Computed values

r2SCAN run on Ir2InSi2 (I4/mmm) finished: net spin moment = 0.00 μB per atom
r2SCAN run on V2IrPd3 (Pmm2) finished: net spin moment = 0.00 μB per atom
r2SCAN run on Ca3ZnGa (Cmcm) finished: Fermi-level density of states = 0.58 per eV per atom
HSE06 run on SrCoTeO5 (C2/c), (010) facet, 9.4 Å film finished: largest local magnetic moment (spin contribution) = 2.601 μB